Simulation summary

compound & space group & method & result \\
\hline
Y3SbS2 & No. 71 & HSEsol & conventional cell volume 278.2 Å³; number of atoms in the cell 12 \\
Cd3Hg3SeTe5 & No. 25 & r2SCAN+D4 & unit cell volume 406.1 Å³; number of formula units Z 1 \\
InGaPSb & No. 25 & DFT (LDA) & conventional cell volume 104.9 Å³; number of formula units Z 1 \\
LiZn7 & No. 187 & MACE-MPA-0 (machine-learned potential) & volume of the conventional unit cell 117.6 Å³; number of formula units Z 1; volume per atom 14.70 Å³ \\
BaLaNSe & No. 29 & MACE-MPA-0 (machine-learned potential) & unit cell volume 487.7 Å³; number of formula units Z 4 \\
MgGaMoO4 & No. 74 & r2SCAN+U & unit cell volume 307.2 Å³; number of atoms in the cell 28 \\
CoNiAl & I4mm & MACE-MPA-0 (machine-learned potential) & conventional cell volume 69.33 Å³; number of atoms in the cell 6 \\
DyRu2BP & Cmcm & DFT (r2SCAN) & unit cell volume 299.6 Å³; number of atoms in the cell 20 \\
Ba2Bi2O5 & No. 46 & DFT (r2SCAN) & cell volume (36 atoms) 709.9 Å³ \\
SnSi4Ge2C3 & No. 8 & r2SCAN+SOC & unit cell volume (Z = 2) 302.2 Å³ \\
Hg5STe4 & No. 139 & DFT-PBE & unit cell volume (20 atoms) 557.6 Å³ \\
Zr3Te2Se & No. 155 & DFT (LDA) & unit cell volume (hexagonal axes) 386.0 Å³; number of formula units Z 3; volume per atom 21.44 Å³ \\
CsBiF6 (cesium hexafluorobismuthate) & No. 148 & RPBE & volume of the unit cell (hexagonal axes) 553.6 Å³; number of formula units Z 3; volume per atom 23.07 Å³ \\
Cu2MgIn2S5 & No. 8 & hybrid DFT (HSE06) & volume of the conventional unit cell 436.0 Å³; number of formula units Z 2; volume per atom 21.80 Å³ \\
NpBr4 (neptunium tetrabromide) & No. 141 & DFT-PBEsol & unit cell volume (Z = 4) 595.0 Å³ \\
InGa4AlSb6 & No. 156 & PET-OMAD-S (machine-learned potential) & volume of the conventional unit cell (12 atoms) 355.4 Å³ \\
Li2AgBr3 & C2/m & DFT-PBE & cell volume V 541.5 Å³; number of formula units Z 4; volume per atom 22.56 Å³ \\
Ca2Ga6SiGe & Amm2 & DFT (r2SCAN) & cell volume (20 atoms) 402.3 Å³ \\
GaAlN2 & No. 123 & MACE-MPA-0 (machine-learned potential) & cell volume V 36.35 Å³; number of formula units Z 1 \\
CaZrF6 & Cmme & PET-MAD-S 1.6 (machine-learned potential) & unit cell volume 408.7 Å³; number of atoms in the cell 32 \\
NiFe2TiO6 & No. 146 & DFT-PBE & volume of the conventional unit cell (hexagonal axes, Z = 3) 306.6 Å³; volume per atom 10.22 Å³ \\
CsK2Nb3O9 & No. 156 & DFT-PBEsol & conventional cell volume 201.1 Å³; number of formula units Z 1; volume per atom 13.41 Å³ \\
ferroelectric LN & No. 161 & DFT-PBE & volume of the unit cell (hexagonal axes, 30 atoms) 329.3 Å³; volume per atom 10.98 Å³ \\
WMo3Se8 & No. 8 & rev-vdW-DF2 & unit cell volume 493.2 Å³; number of atoms in the cell 24 \\